With r²SCAN, we obtain for PaB4 [P4/mbm] a phonon-limited resistivity at 300 K along the best direction in r2SCAN of 17.40 μΩ cm, a ratio of the highest to the lowest resistivity by direction in r2SCAN of 1.28, a phonon-limited resistivity at 77 K by Ziman's formula of 1.68 μΩ cm, a rise of the phonon-limited resistivity with temperature at 300 K in r2SCAN of 0.499 % per K, a Drude lifetime of the electrons at 300 K in r2SCAN of 25.2 fs and a plasma energy in r2SCAN of 3.09 eV.